Calculated properties

formula, space group, case, functional, remark, highest zone-center phonon frequency [cm⁻¹]
tetragonal ordered Ba0.8Ca0.2Te, "I4/mmm, tetragonal", "+2.4% equibiaxial strain in (110), other strain components zero", r²SCAN, without LO-TO splitting, 150
B2 CoFe, -, "-3% equibiaxial strain in (111), other strain components zero", HSE, without LO-TO splitting, 316